Calculated properties

Q: What does rVV10 give for tetragonal Ni5GeS2 in I4/mmm, No. 139?
A: The conventional cell volume is 224.8 Å³ and the number of formula units Z is 2.

Task: estimate the r²SCAN result for Sc3Ni3Zn in Cmcm.
Answer: unit cell volume 446.6 Å³ and number of formula units Z 4

Task: estimate the r²SCAN result for NiAs-type scandium monotelluride in P63/mmc, No. 194.
Answer: unit cell volume 102.8 Å³ and number of atoms in the cell 4

Task: estimate the PBEsol result for monoclinic Sr6InGa2Si3 in C2, No. 5.
Answer: cell volume V (24 atoms) 702.9 Å³

Q: What does BLYP give for tetragonal In4GaAl3Sb8 in P-4m2, No. 115?
A: The cell volume is 565.2 Å³ and the number of atoms in the cell is 16.

Q: What does LDA give for tetragonal YAu2Al2 in I4/mmm, No. 139?
A: The unit cell volume is 189.1 Å³, the number of formula units Z is 2 and the volume per atom is 18.91 Å³.

Q: What does PET-OMat-S (machine-learned potential) give for orthorhombic Si3C in Imm2, No. 44?
A: The unit cell volume (16 atoms) is 242.4 Å³.

Task: estimate the PBE+U result for orthorhombic BaVSi2O7 in Cmcm, No. 63.
Answer: cell volume (Z = 4) 601.9 Å³ and volume per atom 13.68 Å³

Task: estimate the r²SCAN-L result for monoclinic Rb2OsO2F4 in C2/m, No. 12.
Answer: volume of the conventional unit cell 291.4 Å³ and number of atoms in the cell 18

Task: estimate the rev-vdW-DF2 result for tetragonal TiGe in P4/mmm, No. 123.
Answer: conventional cell volume (Z = 1) 32.04 Å³

Q: What does r²SCAN give for cubic Sr6SnGeNF in F-43m, No. 216?
A: The unit cell volume (Z = 4) is 1104 Å³.

Task: estimate the PET-MAD-S 1.6 (machine-learned potential) result for tetragonal LaInV2O8 in I-4m2, No. 119.
Answer: conventional cell volume 328.2 Å³ and number of atoms in the cell 24